Q: What does r²SCAN give for Cu4MgSc [F-43m]?
A: The states at the Fermi level is 0.45 per eV per atom.

Q: What does r²SCAN give for Hf5TiRh8In2 [P2/m]?
A: The lattice constant a is 7.950 Å, the lattice constant b is 4.509 Å, the lattice constant c is 8.053 Å, the density is 12.29 g/cm³, the mean distance to the nearest neighbour is 2.678 Å and the β of the conventional cell is 111.1 °.

Q: What does SevenNet-l3i5 (machine-learned potential) give for Cr3Mo2C2 [C2/m]?
A: The energy of formation is -0.14 eV per atom.

Task: estimate the HSE result for C15H11NO2 [P2_1].
Answer: computed least direct gap 2.83 eV and computed band gap with spin-orbit coupling 2.74 eV